First-principles data

| Formula | Space group | Case | Method | PBEsol decomposition energy ΔE_decomp (compound minus competing-phase mixture) [meV atom⁻¹] |
|---|---|---|---|---|
| Ga1 Mg1 Ni2 | Fm-3m | compare: mixture | PBEsol against the same mixture relaxed again | 48 |